Compound  Functional  Spin moment of ytterbium [Bohr magnetons]  experiment
NaCl-type YbP  r2SCAN+D4  0.63  ordered moment = 0.79 μB (for Yb)